{"formula": "Cu2CdGeTe2S2", "sg": "C2", "xc": "r2SCAN", "remark": "signs depend on the cell's orientation", "piezoelectric coefficient d34 [pC/N]": -1.7, "piezoelectric coefficient d36 [pC/N]": -1.3}